crystal, space group, system, theory, median mean free path of heat-carrying phonons [nm], median heat-carrier speed [km s⁻¹], median relaxation time τ of the heat carriers [ps]
La2ReO5, I4/m, at 600 K, DFT-r2SCAN, 30, 2.7, 10
zinc manganese chromium sulfide ZnMnCr₄S₈, "F4̄3m, #216", temp. 300 K, DFT-r2SCAN, 180, 3.2, 38
Y6SeO12, R-3, at 600 K, DFT-r2SCAN, 18, 3.5, 4.9
strontium gadolinium rhodium oxide Sr₃GdRhO₆, "R3̄c, #167", temp. 300 K, DFT-r2SCAN, 28, 2.9, 8.0
Sr₆N₂Te₃, "I4/mmm, #139", temp. 300 K, r²SCAN+rVV10, 9.5, 1.9, 6.2
SrMn(PO₄)₂, "P3̄, #147", temp. 600 K, r²SCAN+U, 1.1, 2.7, 0.44
zinc gallium rhodium oxide Zn₃GaRhO₆, "R3m, #160", temp. 600 K, DFT-r2SCAN, 29, 3.1, 9.3
Na5Pr4Ge4O16F, I-4, at 300 K, DFT-r2SCAN, 14, 2.6, 5.2
BaMn2AsP, I4mm, at 300 K, DFT-r2SCAN, 20, 1.9, 11
GaSiSe, "R3̄m, #166", temp. 300 K, r²SCAN+rVV10, 190, 2.5, 70
MgPSe₂S, "C2/m, #12", temp. 300 K, r²SCAN+rVV10, 68, 2.8, 21
AgCuCdSnSe₄, "I4̄, #82", temp. 300 K, r²SCAN+rVV10, 37, 1.7, 22